First-principles data

DFT (r2SCAN) run on Fe3Co2 in No. 123 finished: average QTAIM atomic volume of Fe = 11.2 Å³, average QTAIM atomic volume of Co = 11.9 Å³
DFT (r2SCAN) run on AgNiSnS4 in Imma finished: average QTAIM atomic volume of Ag = 21.3 Å³, average QTAIM atomic volume of Ni = 10.1 Å³, average QTAIM atomic volume of Sn = 14.9 Å³, average QTAIM atomic volume of S = 23.0 Å³
DFT (r2SCAN) run on Y2FeIn in No. 123 finished: average QTAIM atomic volume of Y = 17.7 Å³, average QTAIM atomic volume of Fe = 26.9 Å³, average QTAIM atomic volume of In = 33.8 Å³
DFT (r2SCAN) run on LaPd3Al5 in No. 63 finished: average QTAIM atomic volume of La = 24.1 Å³, average QTAIM atomic volume of Pd = 31.4 Å³, average QTAIM atomic volume of Al = 9.6 Å³
DFT (r2SCAN) run on Ca3Pt9GeB2 in No. 164 finished: average QTAIM atomic volume of Ca = 12.4 Å³, average QTAIM atomic volume of Pt = 21.5 Å³, average QTAIM atomic volume of Ge = 14.2 Å³, average QTAIM atomic volume of B = 5.6 Å³
DFT (r2SCAN) run on BaCeCuS4 in No. 11 finished: average QTAIM atomic volume of Ba = 26.0 Å³, average QTAIM atomic volume of Ce = 18.3 Å³, average QTAIM atomic volume of Cu = 12.2 Å³, average QTAIM atomic volume of S = 26.0 Å³
DFT (r2SCAN) run on PdPt10In6 in C2/m finished: average QTAIM atomic volume of Pd = 18.3 Å³, average QTAIM atomic volume of Pt = 19.0 Å³, average QTAIM atomic volume of In = 14.4 Å³
DFT (r2SCAN) run on KSr4(BO3)3 in No. 40 finished: average QTAIM atomic volume of K = 18.6 Å³, average QTAIM atomic volume of Sr = 15.9 Å³, average QTAIM atomic volume of B = 1.7 Å³, average QTAIM atomic volume of O = 15.6 Å³
DFT (r2SCAN) run on Ba3Ag2In4 in No. 12 finished: average QTAIM atomic volume of Ba = 29.1 Å³, average QTAIM atomic volume of Ag = 31.4 Å³, average QTAIM atomic volume of In = 34.1 Å³
DFT (r2SCAN) run on Ta2Ni9Cu in No. 123 finished: average QTAIM atomic volume of Ta = 12.2 Å³, average QTAIM atomic volume of Ni = 11.5 Å³, average QTAIM atomic volume of Cu = 10.9 Å³
r2SCAN+rVV10 run on La2CoS in No. 63 finished: average QTAIM atomic volume of La = 25.2 Å³, average QTAIM atomic volume of Co = 24.0 Å³, average QTAIM atomic volume of S = 27.9 Å³
DFT (r2SCAN) run on Na2AgAlAs2 in Ibam finished: average QTAIM atomic volume of Na = 10.1 Å³, average QTAIM atomic volume of Ag = 21.3 Å³, average QTAIM atomic volume of Al = 7.1 Å³, average QTAIM atomic volume of As = 39.1 Å³
r2SCAN+U run on Ba3Cr2NpO9 in No. 164 finished: average QTAIM atomic volume of Ba = 21.1 Å³, average QTAIM atomic volume of Cr = 7.9 Å³, average QTAIM atomic volume of Np = 13.3 Å³, average QTAIM atomic volume of O = 12.4 Å³
DFT (r2SCAN) run on Y3Au8Al3 in No. 12 finished: average QTAIM atomic volume of Y = 15.3 Å³, average QTAIM atomic volume of Au = 25.8 Å³, average QTAIM atomic volume of Al = 7.2 Å³
DFT (r2SCAN) run on WC-type TaN finished: average QTAIM atomic volume of Ta = 11.6 Å³, average QTAIM atomic volume of N = 9.9 Å³
DFT (r2SCAN) run on Nb2MoRh in No. 123 finished: average QTAIM atomic volume of Nb = 14.2 Å³, average QTAIM atomic volume of Mo = 17.7 Å³, average QTAIM atomic volume of Rh = 19.1 Å³
DFT (r2SCAN) run on Ca2Sn3 in No. 64 finished: average QTAIM atomic volume of Ca = 16.4 Å³, average QTAIM atomic volume of Sn = 38.3 Å³
DFT (r2SCAN) run on LaYPd6 in No. 123 finished: average QTAIM atomic volume of La = 18.0 Å³, average QTAIM atomic volume of Y = 13.3 Å³, average QTAIM atomic volume of Pd = 18.6 Å³
DFT (r2SCAN) run on Mg3Rh2PtIn3 in No. 189 finished: average QTAIM atomic volume of Mg = 5.8 Å³, average QTAIM atomic volume of Rh = 23.9 Å³, average QTAIM atomic volume of Pt = 30.4 Å³, average QTAIM atomic volume of In = 21.1 Å³
DFT (r2SCAN) run on Ti2MnCoIr2Ga2 in P-4m2 finished: average QTAIM atomic volume of Ti = 9.2 Å³, average QTAIM atomic volume of Mn = 12.2 Å³, average QTAIM atomic volume of Co = 12.5 Å³, average QTAIM atomic volume of Ir = 21.8 Å³, average QTAIM atomic volume of Ga = 12.5 Å³
DFT (r2SCAN) run on GaSn in No. 59 finished: average QTAIM atomic volume of Ga = 19.4 Å³, average QTAIM atomic volume of Sn = 27.4 Å³
DFT (r2SCAN) run on Ta2AuZn in Cmm2 finished: average QTAIM atomic volume of Ta = 16.8 Å³, average QTAIM atomic volume of Au = 19.4 Å³, average QTAIM atomic volume of Zn = 14.0 Å³
DFT (r2SCAN) run on HfZr2C2 in No. 71 finished: average QTAIM atomic volume of Hf = 17.5 Å³, average QTAIM atomic volume of Zr = 14.8 Å³, average QTAIM atomic volume of C = 15.0 Å³
DFT (r2SCAN) run on Ti6C5 in No. 12 finished: average QTAIM atomic volume of Ti = 9.4 Å³, average QTAIM atomic volume of C = 13.2 Å³
DFT (r2SCAN) run on Ca3Mg4Si4 in No. 71 finished: average QTAIM atomic volume of Ca = 14.9 Å³, average QTAIM atomic volume of Mg = 7.2 Å³, average QTAIM atomic volume of Si = 41.8 Å³
DFT (r2SCAN) run on Mg8ZnIn2 in No. 71 finished: average QTAIM atomic volume of Mg = 9.4 Å³, average QTAIM atomic volume of Zn = 50.8 Å³, average QTAIM atomic volume of In = 57.1 Å³
DFT (r2SCAN) run on HfMn2Ge2 in No. 139 finished: average QTAIM atomic volume of Hf = 15.0 Å³, average QTAIM atomic volume of Mn = 12.4 Å³, average QTAIM atomic volume of Ge = 18.7 Å³
r2SCAN+rVV10 run on Ca2(O2)Br3 in No. 12 finished: average QTAIM atomic volume of Ca = 13.4 Å³, average QTAIM atomic volume of O = 14.4 Å³, average QTAIM atomic volume of Br = 36.1 Å³
DFT (r2SCAN) run on BaCa2Ga2 in I4/mmm finished: average QTAIM atomic volume of Ba = 33.9 Å³, average QTAIM atomic volume of Ca = 18.6 Å³, average QTAIM atomic volume of Ga = 46.3 Å³
DFT (r2SCAN) run on Ca5MgZn4 in P4/mmm finished: average QTAIM atomic volume of Ca = 16.0 Å³, average QTAIM atomic volume of Mg = 39.8 Å³, average QTAIM atomic volume of Zn = 34.3 Å³
DFT (r2SCAN) run on KV5S8 in No. 8 finished: average QTAIM atomic volume of K = 20.0 Å³, average QTAIM atomic volume of V = 9.5 Å³, average QTAIM atomic volume of S = 23.6 Å³
r2SCAN+rVV10 run on C9H10N4O3 in P-1 finished: average QTAIM atomic volume of C = 7.7 Å³, average QTAIM atomic volume of H = 5.9 Å³, average QTAIM atomic volume of O = 15.2 Å³, average QTAIM atomic volume of N = 16.1 Å³